V2Fe3Co4 (C2/m) was studied in DFT (r2SCAN), where its V 3d contribution to N(EF) in states per eV per V atom equals 1.03, its Fe 3d contribution to N(EF) in states per eV per Fe atom equals 0.45 and its Co 3d contribution to N(EF) in states per eV per Co atom equals 0.67. Nb2Ni4Zn3 (P-3m1) was studied in DFT (r2SCAN), where its Nb 4d contribution to N(EF) in states per eV per Nb atom equals 1.23, its Ni 3d contribution to N(EF) in states per eV per Ni atom equals 0.73 and its Zn 3d contribution to N(EF) in states per eV per Zn atom equals 0.012. Within DFT (r2SCAN), orthorhombic Ga2NiYb (Cmcm, no. 63) is found to have an Yb 5d contribution to N(EF) in states per eV per Yb atom of 0.48, an Yb 4f contribution to N(EF) in states per eV per Yb atom of 1.76, a Ni 3d contribution to N(EF) in states per eV per Ni atom of 0.41, a Ga 4s contribution to N(EF) in states per eV per Ga atom of 0.041 and a Ga 4p contribution to N(EF) in states per eV per Ga atom of 0.39. Within DFT (r2SCAN), Chevrel-phase Mo6LaSe8 is found to have a La 5d contribution to N(EF) in states per eV per La atom of 0.18, a La 4f contribution to N(EF) in states per eV per La atom of 0.089, a Mo 4d contribution to N(EF) in states per eV per Mo atom of 0.81 and a Se 4p contribution to N(EF) in states per eV per Se atom of 0.28. Ca2ZnGa2 (C2/m) was studied in DFT (r2SCAN), where its Ca 3d contribution to N(EF) in states per eV per Ca atom equals 0.52, its Zn 3d contribution to N(EF) in states per eV per Zn atom equals 0.014, its Ga 4s contribution to N(EF) in states per eV per Ga atom equals 0.031 and its Ga 4p contribution to N(EF) in states per eV per Ga atom equals 0.86. Within DFT (r2SCAN), monoclinic Ni2Hf4SbAs (Pm, no. 6) is found to have a Hf 5d contribution to N(EF) in states per eV per Hf atom of 0.84, a Ni 3d contribution to N(EF) in states per eV per Ni atom of 0.62, a Sb 5s contribution to N(EF) in states per eV per Sb atom of 0.011, a Sb 5p contribution to N(EF) in states per eV per Sb atom of 0.11, an As 4s contribution to N(EF) in states per eV per As atom of 0.008 and an As 4p contribution to N(EF) in states per eV per As atom of 0.076. Within DFT (r2SCAN), orthorhombic In4Pt2La5 (Pbam, no. 55) is found to have a La 5d contribution to N(EF) in states per eV per La atom of 0.79, a La 4f contribution to N(EF) in states per eV per La atom of 0.094, a Pt 5d contribution to N(EF) in states per eV per Pt atom of 0.11, an In 5s contribution to N(EF) in states per eV per In atom of 0.030 and an In 5p contribution to N(EF) in states per eV per In atom of 0.42. tetragonal GaInAu2Te4 (I-4, no. 82) was studied in r2SCAN+rVV10, where its Te 5p contribution to N(EF) in states per eV per Te atom equals 0.004. Within DFT (r2SCAN), tetragonal Zn3AgHf8 (P4/mmm, no. 123) is found to have a Hf 5d contribution to N(EF) in states per eV per Hf atom of 0.65, an Ag 4d contribution to N(EF) in states per eV per Ag atom of 0.048 and a Zn 3d contribution to N(EF) in states per eV per Zn atom of 0.014. Hf3Pd2Zn7 (R-3m) was studied in DFT (r2SCAN), where its Hf 5d contribution to N(EF) in states per eV per Hf atom equals 1.23, its Pd 4d contribution to N(EF) in states per eV per Pd atom equals 0.21 and its Zn 3d contribution to N(EF) in states per eV per Zn atom equals 0.017. Mg3Ni2Ag (P4/mmm) was studied in DFT (r2SCAN), where its Ni 3d contribution to N(EF) in states per eV per Ni atom equals 0.36 and its Ag 4d contribution to N(EF) in states per eV per Ag atom equals 0.029. orthorhombic InNi4Si (Pmc2_1, no. 26) was studied in DFT (r2SCAN), where its Ni 3d contribution to N(EF) in states per eV per Ni atom equals 0.35, its In 5s contribution to N(EF) in states per eV per In atom equals 0.019, its In 5p contribution to N(EF) in states per eV per In atom equals 0.20 and its Si 3p contribution to N(EF) in states per eV per Si atom equals 0.17. tetragonal FeMnCr6 (P4/mmm, no. 123) was studied in DFT (r2SCAN), where its Cr 3d contribution to N(EF) in states per eV per Cr atom equals 0.31, its Mn 3d contribution to N(EF) in states per eV per Mn atom equals 0.19 and its Fe 3d contribution to N(EF) in states per eV per Fe atom equals 0.56. Ti5Al2Sn (I4/mcm) was studied in DFT (r2SCAN), where its Ti 3d contribution to N(EF) in states per eV per Ti atom equals 1.06, its Al 3p contribution to N(EF) in states per eV per Al atom equals 0.19, its Sn 5s contribution to N(EF) in states per eV per Sn atom equals 0.006 and its Sn 5p contribution to N(EF) in states per eV per Sn atom equals 0.12. Within DFT (r2SCAN), tetragonal Au12AgMg3 (P4/mmm, no. 123) is found to have an Ag 4d contribution to N(EF) in states per eV per Ag atom of 0.030 and an Au 5d contribution to N(EF) in states per eV per Au atom of 0.088. Within DFT (r2SCAN), hexagonal AuV4C2As (P-6m2, no. 187) is found to have a V 3d contribution to N(EF) in states per eV per V atom of 1.08, an Au 5d contribution to N(EF) in states per eV per Au atom of 0.29, a C 2p contribution to N(EF) in states per eV per C atom of 0.075, an As 4s contribution to N(EF) in states per eV per As atom of 0.036 and an As 4p contribution to N(EF) in states per eV per As atom of 0.17. tetragonal BiAl3Pd12 (P4/mmm, no. 123) was studied in DFT (r2SCAN), where its Pd 4d contribution to N(EF) in states per eV per Pd atom equals 0.61, its Al 3p contribution to N(EF) in states per eV per Al atom equals 0.17, its Bi 6s contribution to N(EF) in states per eV per Bi atom equals 0.026 and its Bi 6p contribution to N(EF) in states per eV per Bi atom equals 0.27. monoclinic Pt4Pd3Nb2 (C2/m, no. 12) was studied in DFT (r2SCAN), where its Nb 4d contribution to N(EF) in states per eV per Nb atom equals 0.83, its Pd 4d contribution to N(EF) in states per eV per Pd atom equals 0.30 and its Pt 5d contribution to N(EF) in states per eV per Pt atom equals 0.34. Within DFT (r2SCAN), orthorhombic GaIr6Ti5 (Immm, no. 71) is found to have a Ti 3d contribution to N(EF) in states per eV per Ti atom of 0.73, an Ir 5d contribution to N(EF) in states per eV per Ir atom of 0.24, a Ga 4s contribution to N(EF) in states per eV per Ga atom of 0.059 and a Ga 4p contribution to N(EF) in states per eV per Ga atom of 0.24. hexagonal AlGa3U2 (P6_3/mmc, no. 194) was studied in DFT (r2SCAN), where its U 6d contribution to N(EF) in states per eV per U atom equals 0.26, its U 5f contribution to N(EF) in states per eV per U atom equals 0.69, its Ga 4s contribution to N(EF) in states per eV per Ga atom equals 0.017, its Ga 4p contribution to N(EF) in states per eV per Ga atom equals 0.079 and its Al 3p contribution to N(EF) in states per eV per Al atom equals 0.083. orthorhombic IrRhHf2Ge2 (Pmc2_1, no. 26) was studied in DFT (r2SCAN), where its Hf 5d contribution to N(EF) in states per eV per Hf atom equals 0.85, its Rh 4d contribution to N(EF) in states per eV per Rh atom equals 0.66, its Ir 5d contribution to N(EF) in states per eV per Ir atom equals 0.65, its Ge 4s contribution to N(EF) in states per eV per Ge atom equals 0.014 and its Ge 4p contribution to N(EF) in states per eV per Ge atom equals 0.26. Within DFT (r2SCAN), ScMg3Ni4 (P4/mmm) is found to have a Sc 3d contribution to N(EF) in states per eV per Sc atom of 0.46 and a Ni 3d contribution to N(EF) in states per eV per Ni atom of 0.38. Within DFT (r2SCAN), orthorhombic AgMg3Sc (Pnma, no. 62) is found to have a Sc 3d contribution to N(EF) in states per eV per Sc atom of 1.55 and an Ag 4d contribution to N(EF) in states per eV per Ag atom of 0.033. tetragonal Ni2CaP2 (P4/nmm, no. 129) was studied in DFT (r2SCAN), where its Ca 3d contribution to N(EF) in states per eV per Ca atom equals 0.27, its Ni 3d contribution to N(EF) in states per eV per Ni atom equals 0.74 and its P 3p contribution to N(EF) in states per eV per P atom equals 0.41.